Simulation summary

Crystal, Symmetry, Method, Remark, Result
Au1 Ga2 La1 Zn1, I-4m2, vdW-DF3-opt1, -, unit cell volume 197.6 Å³; number of atoms in the cell 10; volume per atom 19.76 Å³
Hf3 S5 Se5 Ti2, Cm, rVV10, -, unit cell volume (30 atoms) 697.2 Å³
Al6 Co1 Fe1 Ru4, Amm2, hybrid DFT (HSE06), not the ground state; doubtful, unit cell volume 312.7 Å³; number of formula units Z 2
lead tetroxide (Pb3O4), Pbam, r2SCAN+rVV10, -, unit cell volume (Z = 2) 230.6 Å³
AlGa2B3N3P3, P31m, MACE-MPA-0 (machine-learned potential), -, unit cell volume 144.8 Å³; number of formula units Z 1; volume per atom 12.07 Å³
tellurium(II) iodide (TeI2), P42/mnm, DFT-LDA, -, unit cell volume 269.2 Å³; number of atoms in the cell 6; volume per atom 44.86 Å³
PbHg2Zn3Se6, Cm, PET-MAD-S 1.6 (machine-learned potential), -, unit cell volume (Z = 2) 642.6 Å³; volume per atom 26.77 Å³
CsAgF2, P4/mmm, DFT (PBEsol), -, unit cell volume (4 atoms) 82.99 Å³; volume per atom 20.75 Å³
Al4 Be1 Cl2 Na8 O24 Si7, P-4, DFT (r2SCAN), -, unit cell volume (Z = 1) 680.3 Å³
Al2 B2 Nb3 W1, P3m1, TPSS, -, unit cell volume 118.7 Å³; number of atoms in the cell 8
Cd3 Pb1 S1 Se2 Te1, Fmm2, DFT (PBEsol), -, unit cell volume 1985 Å³; number of atoms in the cell 64; volume per atom 31.01 Å³
Be1 Rb2 Se2, Ibam, r2SCAN+rVV10, -, unit cell volume (Z = 4) 576.8 Å³
Mn2 O4 V1, P-1, DFT (r2SCAN), -, unit cell volume 153.0 Å³; number of formula units Z 2
Ag8 Cl24 K1 Mn4, C2/m, r2SCAN+U+rVV10, -, unit cell volume 1827 Å³; number of atoms in the cell 74
Sr9Ca17ZnO27, R3m, DFT (r2SCAN), -, "unit cell volume (hexagonal axes, 162 atoms) 2388 Å³"
BeBrF, Pbcm, rev-vdW-DF2, -, unit cell volume (12 atoms) 235.7 Å³
K3BP2, C2/c, r2SCAN+rVV10, -, unit cell volume (Z = 4) 679.7 Å³
CuAu-ordered Ga2AsSb, P-4m2, PBE+D3(BJ), -, unit cell volume (4 atoms) 103.7 Å³
Fe2 In1 N1, P63/mmc, SevenNet-0 (machine-learned potential), -, unit cell volume (8 atoms) 101.0 Å³; volume per atom 12.62 Å³
As2 La2 S1 Sc4, Cm, r2SCAN+rVV10, -, unit cell volume 429.7 Å³; number of formula units Z 2; volume per atom 23.87 Å³
MoPtSi, Pnma, DFT (r2SCAN), -, unit cell volume (Z = 4) 173.2 Å³
Co1 O6 Sr2 V1, Fm-3m, WC, -, unit cell volume 431.2 Å³; number of atoms in the cell 40
LaAgAuGa2, P4/nmm, HSEsol, -, unit cell volume 205.0 Å³; number of atoms in the cell 10; volume per atom 20.50 Å³
Br6 Sb1 Y1, P312, r2SCAN+rVV10, -, unit cell volume 271.1 Å³; number of formula units Z 1; volume per atom 33.89 Å³
Ag2 F4 Zn1, I4/mmm, r2SCAN+rVV10, -, unit cell volume (Z = 2) 188.3 Å³
Ba2 La1 O6 Ta1, C2/m, DFT-LDA, -, unit cell volume 309.8 Å³; number of formula units Z 2
manganese metatitanate (MnTiO3), R3c, r2SCAN+rVV10, -, "unit cell volume (hexagonal axes, Z = 6) 316.5 Å³; volume per atom 10.55 Å³"
Co2 Cr1 N1 Pd1, P4/mmm, DFT (r2SCAN), -, unit cell volume 56.63 Å³; number of atoms in the cell 5
rhodium ditelluride (RhTe2), C2/m, r2SCAN+rVV10, -, unit cell volume 427.0 Å³; number of formula units Z 6; volume per atom 23.72 Å³
Ir1 Sn1, P21/c, DFT (r2SCAN), -, unit cell volume (8 atoms) 142.2 Å³
Au1 Sn1, P6/mmm, DFT (PBEsol), -, unit cell volume 141.8 Å³; number of atoms in the cell 6
LiMn8Ge3, Immm, DFT (r2SCAN), -, unit cell volume 312.5 Å³; number of formula units Z 2